First-principles data

Formula	Symmetry	System	Theory	Remark	Result
W5Mo	C2/m	+3.6% biaxial strain in the (100) plane	GGA-PBEsol	-	density of states within about 0.2 eV of the Fermi level 0.527 states/eV per atom; energy relative to the unstrained cell 68.79 meV/atom; mean in-plane stress, positive in tension 18.79 GPa
hexagonal PtMoSe4	No. 187	-	LDA	-	density of states within about 0.2 eV of the Fermi level 0.518 states/eV per atom
Y2MnCo3	R-3m	-	LDA	-	density of states within about 0.2 eV of the Fermi level 1.019 states/eV per atom; spin polarisation near the Fermi level 6.43 %; largest spin moment on one atom 1.814 μB
Sc3ZrO	Pm-3m	on the lattice of Y3ZrO	HSE06	-	density of states within about 0.2 eV of the Fermi level 1.164 states/eV per atom
monoclinic Pb2Zn2AsP2Sb	No. 5	-	r²SCAN	-	density of states within about 0.2 eV of the Fermi level 0.042 states/eV per atom
tetragonal Al3In5Ba2	No. 115	-	GGA-PBEsol	doubtful	density of states within about 0.2 eV of the Fermi level 0.283 states/eV per atom
Y3Ru2Cu	P4/mmm	-	HSE06	-	density of states within about 0.2 eV of the Fermi level 0.472 states/eV per atom
rhombohedral AlCuNiSr	No. 160	-	HSE06	-	density of states within about 0.2 eV of the Fermi level 0.478 states/eV per atom; mean Fermi velocity 6.764 10⁵ m/s